ZrHfSiGe (space group Pmm2, No. 25) was studied in PET-OMat-S (machine-learned potential), where its volume of the unit cell equals 148.8 Å³ and its number of atoms in the cell equals 8.
Within DFT (PBEsol), hexagonal Laves phase Mn2Co3Ge (space group P63/mmc) is found to have a conventional cell volume (12 atoms) of 142.6 Å³.